1. trigonal aluminum arsenate (AlAsO₄) (space group P3₁21, #152): r2SCAN meta-GGA temperature derivative of the valence band maximum energy at 300 K without thermal expansion 0.60 meV/K, zero-point renormalization of the valence band maximum at fixed lattice parameters 436 meV, valence band edge shift at 300 K (fixed lattice) 548 meV